Calculated properties

Tl₃AgMn₂Cl₉ in P3̄m1 was studied in r²SCAN+U+rVV10, where its Ag magnetic moment equals -0.19 μ_B and its Mn magnetic moment equals 4.27 μ_B. Ca₂CrRuO₆ in P2₁/c was studied in r²SCAN+U, where its Cr magnetic moment equals 2.27 μ_B and its Ru magnetic moment equals -1.47 μ_B. Within r2SCAN, HfFe₄Cu in F4̄3m is found to have a Hf magnetic moment of -0.50 μ_B and a Fe magnetic moment of 2.54 μ_B. MoNi₂Pt₉ in P4/mmm was studied in r2SCAN, where its Mo magnetic moment equals 0.42 μ_B and its Ni magnetic moment equals 1.19 μ_B. Within r2SCAN, Y₂FeNi₉ in Cmmm is found to have an Y magnetic moment of -0.11 μ_B and a Fe magnetic moment of 2.98 μ_B. Within r²SCAN+U, RbTlPuF₆ in P3̄1c is found to have a Pu magnetic moment of 3.51 μ_B. YbIrF₇ in P2₁ was studied in r2SCAN, where its Yb magnetic moment equals 0.90 μ_B and its Ir magnetic moment equals 0.53 μ_B. Within r2SCAN, TlIrF₆ in R3̄ is found to have an Ir magnetic moment of 0.88 μ_B. Within r2SCAN, CeAc₂CuS₅ in Cmc2₁ is found to have a Ce magnetic moment of 0.96 μ_B. Within r2SCAN, Nb8Mn in I4/mmm is found to have a Mn magnetic moment of 3.16 μ_B. La4Zn in I4/mmm was studied in r2SCAN, where its Zn magnetic moment equals -0.08 μ_B. Within r²SCAN+U+rVV10, Cr₂AmF₁₂ in P1̄ is found to have a Cr magnetic moment of 1.51 μ_B and an Am magnetic moment of 4.63 μ_B. Within r2SCAN, Ba2MgTaO6 in Fm-3m is found to have an O magnetic moment of 0.17 μ_B. Fr₄NaCd₃F₁₂ in Im3̄m was studied in r2SCAN, where its Cd magnetic moment equals 0.07 μ_B. Within r2SCAN, Fe₆NiIr in Cmmm is found to have a Ni magnetic moment of 1.10 μ_B and an Ir magnetic moment of 0.83 μ_B. PaOIBr in R3m was studied in r²SCAN+rVV10, where its Pa magnetic moment equals 0.64 μ_B. Ni4In in I4/m was studied in r2SCAN, where its Ni magnetic moment equals 0.45 μ_B. LiLa₄Cd₃ in I4/mmm was studied in r2SCAN, where its La magnetic moment equals 0.17 μ_B. LaTiSi₂O₇ in C2 was studied in r²SCAN+U, where its Ti magnetic moment equals 0.71 μ_B. Cs₃Pu₂Cl₇ in I4/mmm was studied in r²SCAN+rVV10, where its Pu magnetic moment equals 5.34 μ_B. CrVO₄ in P2₁ was studied in r²SCAN+U, where its Cr magnetic moment equals 2.36 μ_B and its V magnetic moment equals 0.17 μ_B. Experiment gives CrVO4 (CrVO4 type, Cmcm) an ordered moment of 2.1 μB (for Cr, neutron diffraction). Rb₃Ce₃MgSe₈ in R3̄m was studied in r²SCAN+rVV10, where its Ce magnetic moment equals 0.42 μ_B. Within r2SCAN, Ba4RhSn in C2/c is found to have a Sn magnetic moment of 0.03 μ_B. Within r2SCAN, TiNbFe₄ in F4̄3m is found to have a Ti magnetic moment of -0.88 μ_B, a Nb magnetic moment of -0.71 μ_B and a Fe magnetic moment of 2.44 μ_B. Within r²SCAN+rVV10, Rb₂Ac₂PaSe₆ in C2/m is found to have a Pa magnetic moment of 0.97 μ_B. Na₄NiCr₃Se₈ in R3̄m was studied in r2SCAN, where its Ni magnetic moment equals -0.89 μ_B and its Cr magnetic moment equals 2.92 μ_B. Rb₂GdP₂S₇ in C2 was studied in r²SCAN+rVV10, where its Gd magnetic moment equals 6.98 μ_B. Within r2SCAN, Mn₂CoPd in P4/mmm is found to have a Mn magnetic moment of 3.66 μ_B, a Co magnetic moment of 1.58 μ_B and a Pd magnetic moment of 0.35 μ_B. Co₃RhPt₁₂ in P4/mmm was studied in r2SCAN, where its Rh magnetic moment equals 0.83 μ_B. Within r2SCAN, CePuO4 in R-3m is found to have a Ce magnetic moment of 0.07 μ_B and a Pu magnetic moment of 3.62 μ_B. Within r2SCAN, NaLaCo₄P₄ in P4/mmm is found to have a La magnetic moment of 0.10 μ_B and a Co magnetic moment of 0.58 μ_B. Within r2SCAN, La₂Zn₂In in P4/mbm is found to have a La magnetic moment of 0.06 μ_B.